r2SCAN+rVV10 predicts that BaNa2Rb2Sb2 (space group R-3m) has a volume of the conventional unit cell (hexagonal axes, Z = 3) of 776.8 Å³. LDA predicts that cubic PbCsBr3 has a volume of the conventional unit cell of 192.9 Å³, a number of formula units Z of 1 and a volume per atom of 38.58 Å³. MS-PBEl gives Mg4Bi2O (space group I4/mmm) a volume of the conventional unit cell of 289.8 Å³, a number of atoms in the cell of 14 and a volume per atom of 20.70 Å³. r²SCAN predicts that LiGaTi2O6 (space group R3) has a volume of the conventional unit cell (hexagonal axes, 30 atoms) of 296.4 Å³.